{"formula": "RbCrI₃", "sg": "C2/c, monoclinic", "case": "(001) face, Rb termination above 2 I, from the bulk band edges", "xc": "HSE06", "E_vac − E_VBM [eV]": 5.43}
{"formula": "Pt₂CuZn", "sg": "I4/mmm, tetragonal", "case": "(100) face, 4.0 Å thick layer", "xc": "HSE06", "density of electronic states g(E) within roughly 0.2 eV on either side of the Fermi level [states/eV per atom]": 0.328}
{"formula": "Co5Al", "sg": "P-62m", "xc": "r2SCAN", "mass per unit volume [g cm⁻³]": 8.05, "energy relative to competing phases [meV per atom]": 106, "cohesive energy (E_coh) [eV/atom]": 4.59, "total density of states (TDOS) at EF [per eV per atom]": 0.53}
{"formula": "A-type praseodymium(III) oxide", "xc": "r2SCAN", "Fröhlich coupling constant α for electrons": 2.37, "electron polaron stabilization energy [meV]": 151, "electron polaron effective mass [m₀]": 1.3, "Frohlich coupling strength for holes": 3.41, "Eb (hole polaron) [meV]": 221}
{"formula": "NiAuNO5", "sg": "P-1", "xc": "r2SCAN+rVV10", "mass per unit volume [g cm⁻³]": 5.93, "energy relative to competing phases [meV per atom]": 69, "cohesive energy (E_coh) [eV/atom]": 3.94, "total density of states (TDOS) at EF [per eV per atom]": 0.11}
{"formula": "Sr₄Rh₃O₁₀", "sg": "I4/mmm, tetragonal", "xc": "r2SCAN", "Curie transition temperature [K]": 315, "molecular-field ordering temperature [K]": 649, "Curie–Weiss temperature [K]": 618, "spin-wave bandwidth [meV]": 662}
{"formula": "LaAlTa₂O₈", "sg": "Imm2, orthorhombic", "xc": "HSE06", "transverse wave speed cT in a polycrystalline solid [km/s]": 2.728, "Debye temperature from elastic constants [K]": 387.4}
{"formula": "Rb₂LuCuCl₆", "sg": "Fm3̄m, cubic", "xc": "r2SCAN+rVV10", "formation energy per atom [eV/atom]": -2.13}
{"formula": "3C-SiC(110) covered by CuZn", "xc": "r2SCAN", "interface energy [J/m^2]": 2.19}
{"formula": "C₁₃H₁₇NO₂S", "sg": "P1̄, triclinic", "xc": "r2SCAN+rVV10 shifted to the HSE06 gap", "long-wavelength refractive index": 1.76, "ε∞": 3.09, "RI at 589 nm": 1.81, "zero-frequency electronic birefringence Δn(0)": 0.396, "birefringence at a wavelength of 589 nm": 0.464, "Abbe value": 21}
{"formula": "BeHfTe", "sg": "P4/nmm, tetragonal", "xc": "r2SCAN", "largest site-resolved magnetic moment [μB]": 0.41, "magnetization [T]": 0.00, "magnitude of the spin polarization at the Fermi level [%]": 0.00, "magnetic energy difference ΔE = E_other − EFM (lowest-energy other order) [meV per magnetic atom]": -5}
{"formula": "Fe5Ga", "sg": "Cmmm", "xc": "r2SCAN", "electronic density of states at the Fermi level N(EF) [per eV per atom]": 0.52}
{"formula": "cubic BaSnO₃(100)/tetragonal BaHfN₂(001) junction", "xc": "r2SCAN+rVV10", "interfacial work of separation [J/m^2]": 3.44, "shortest distance across the interface [angstrom]": 2.15, "interfacial dipole energy [eV]": 2.71}
{"formula": "CaMg2PAs", "sg": "P3m1", "xc": "PBEsol", "lowest q = 0 optical phonon frequency ν_opt (minus sign if imaginary) [1/cm]": 134.4, "direction-averaged optical dielectric constant": 8.644, "mean κ_lat (T = 300 K) [W/mK]": 5.234, "κL perpendicular to c at room temperature [W/mK]": 5.553, "c-axis κ_lat at room temperature [W/mK]": 4.598, "mean κ_lat of the monoisotopic crystal at room temperature [W/mK]": 5.303}
{"formula": "YMn₉Fe₃", "sg": "C2/m, monoclinic", "xc": "r2SCAN", "atomic volume [Å³/atom]": 14.6}
{"formula": "AgZnGa6", "sg": "C2/m", "xc": "r2SCAN", "Zn–Ga nearest-neighbor distance [angstrom]": 2.52, "dNN(Ga–Ga) [angstrom]": 2.57, "Ag–Ga nearest-neighbor distance [angstrom]": 2.66}